B3 Bi1 Sc4 in C2/m, monoclinic; r2SCAN meta-GGA (remark: the magnetic order is undecided); magnetic moment per formula unit: 0.00 μB
Ru2RhCo4Ni in P4/mmm; vdW-DF-C09 (remark: another spin order may be lower); magnetic moment per formula unit: 2.55 μB
Ag1 Br2 Co1 in R3m, rhombohedral; DFT (PBE) (remark: another spin order may be lower); magnetic moment per formula unit: 2.02 μB
Cl6 Co1 Th1 in P-31c, trigonal; r2SCAN+U+rVV10; magnetic moment per formula unit: 0.00 μB
La3ScZrN5 in P2/m; r2SCAN meta-GGA; magnetic moment per formula unit: 0.00 μB
Gd2Si2O7 (gadolinium pyrosilicate) in C2/m, monoclinic; r2SCAN meta-GGA; magnetic moment per formula unit: 0.00 μB
As1 Pd1 Se1 in P213, cubic; r2SCAN+rVV10; magnetic moment per formula unit: 0.00 μB
perovskite potassium nickel trifluoride in Pm-3m, cubic; r2SCAN meta-GGA; magnetic moment per formula unit: 0.00 μB
Mn3V2O8 (manganese orthovanadate) in P-1, triclinic; r2SCAN+rVV10 (remark: another spin order may be lower); magnetic moment per formula unit: 15.00 μB
Mn2 O4 V1 in C2/c, monoclinic; r2SCAN+U; magnetic moment per formula unit: 0.00 μB
Ag2VO2(AsO4) in P-1; r2SCAN+rVV10; magnetic moment per formula unit: 0.00 μB
Al1 Pt2 Te6 in P-31m, trigonal; r2SCAN+D4; magnetic moment per formula unit: 0.00 μB
N5 Sc3 W1 in P1, triclinic; r2SCAN meta-GGA; magnetic moment per formula unit: 0.00 μB
Cs6 Mo1 O12 W2 in C2/c, monoclinic; r2SCAN meta-GGA; magnetic moment per formula unit: 0.00 μB
Fe1 Pt3 in P4/mmm, tetragonal; DFT-LDA; magnetic moment per formula unit: 0.00 μB
CuAlTe2 (copper aluminum ditelluride) in Pmc21, orthorhombic; r2SCAN+rVV10; magnetic moment per formula unit: 0.00 μB
Hg1 In1 Li1 Pb1 in P2/m, monoclinic; r2SCAN meta-GGA; magnetic moment per formula unit: 0.00 μB
Ba4 Ni3 O9 in P321, trigonal; r2SCAN+U (remark: the magnetic order is undecided); magnetic moment per formula unit: 2.00 μB
Hf2 Ni1 Pt1 in Pmc21, orthorhombic; r2SCAN meta-GGA; magnetic moment per formula unit: 0.00 μB
Cr2 Mn1 V8 in C2/m, monoclinic; r2SCAN meta-GGA; magnetic moment per formula unit: 0.00 μB
I1 O4 Sb1 Y4 in C2/m, monoclinic; r2SCAN meta-GGA; magnetic moment per formula unit: 0.00 μB
Ba1 Cu1 Ga1 P2 in Cccm, orthorhombic; r2SCAN meta-GGA; magnetic moment per formula unit: 0.00 μB
RbCaYF6 in F-43m; r2SCAN meta-GGA; magnetic moment per formula unit: 0.00 μB
As2 Cr1 Hf1 in P-3m1, trigonal; r2SCAN meta-GGA; magnetic moment per formula unit: 0.00 μB